tetragonal calcium molybdenum oxide (Ca$_2$MoO$_5$) (I4mm) | r²SCAN | cell volume 276.5 Å³ | number of atoms in the cell 16
orthorhombic lithium platinum oxide (Li$_2$PtO$_2$) (Immm) | r²SCAN | cell volume (10 atoms) 105.2 Å³ | volume per atom 10.52 Å³
Ti3Nb3Au2 (R32) | PET-OMat-S (machine-learned potential) | cell volume (hexagonal axes, 24 atoms) 416.4 Å³ | volume per atom 17.35 Å³
orthorhombic Al$_2$InNAs$_2$ (Imm2) | r²SCAN | cell volume 236.2 Å³ | number of atoms in the cell 12
AgZn2GaTe4 (I-42m) | r2SCAN+rVV10 | cell volume 466.7 Å³ | number of atoms in the cell 16 | volume per atom 29.17 Å³
rhombohedral SrGeF$_6$ (R$\bar{3}$m) | r²SCAN | cell volume (hexagonal axes, 24 atoms) 297.8 Å³
monoclinic francium indium sulfide (FrInS$_2$) (C2/c) | r2SCAN+rVV10 | cell volume (Z = 4) 551.9 Å³
hexagonal titanium oxide (TiO$_2$) (P6$_2$22) | GGA-PBE | cell volume (Z = 3) 181.1 Å³
monoclinic cadmium bismuth iodide (CdBiI) (P2$_1$/m) | DFT-LDA | cell volume (Z = 2) 202.0 Å³ | volume per atom 33.66 Å³
monoclinic ordered ScSi$_{0.25}$Ge$_{0.75}$ (Cm) | r²SCAN | cell volume (16 atoms) 300.9 Å³
monoclinic mercury cobalt oxide (HgCo$_3$O$_6$) (C2/m) | r2SCAN+U | cell volume 228.0 Å³ | number of formula units Z 2
tetragonal barium copper zinc hydride (BaCuZnH) (P4/nmm) | r²SCAN | cell volume (8 atoms) 173.6 Å³
HfZr2Ni3PdAs4 (Pm) | r²SCAN | cell volume 183.4 Å³ | number of formula units Z 1
triclinic lithium cobalt manganese oxide (Li$_5$Co$_2$MnO$_8$) (P1) | r2SCAN+U | cell volume (16 atoms) 128.5 Å³
Zr8C4N (P-4m2) | r²SCAN | cell volume 205.9 Å³ | number of atoms in the cell 13
rock-salt YN (Fm-3m) | MACE-MPA-0+D3(BJ) (machine-learned potential) | cell volume (8 atoms) 116.1 Å³ | volume per atom 14.51 Å³
trigonal HfNbCSn (P$\bar{3}$m1) | SOGGA | cell volume 128.6 Å³ | number of formula units Z 2
vacancy-ordered double perovskite HfCs$_2$Br$_6$ (Fm$\bar{3}$m) | HISS | cell volume 1341 Å³ | number of formula units Z 4
tetragonal tantalum arsenide (TaAs) (I4$_1$md) | MACE-MPA-0 (machine-learned potential) | cell volume (8 atoms) 139.6 Å³
Sc5SiS5 (C2/m) | r²SCAN | cell volume 435.0 Å³ | number of formula units Z 2
BaMg2F6 (P4/mmm) | r²SCAN | cell volume 129.8 Å³ | number of formula units Z 1
U3ZrSb5 (P63/mcm) | r²SCAN | cell volume 476.6 Å³ | number of formula units Z 2
orthorhombic Ni$_4$GeO$_6$ (Pmma) | r2SCAN+U | cell volume 217.1 Å³ | number of atoms in the cell 22
α-quartz SiO2 (P3221) | r²SCAN | cell volume (9 atoms) 113.7 Å³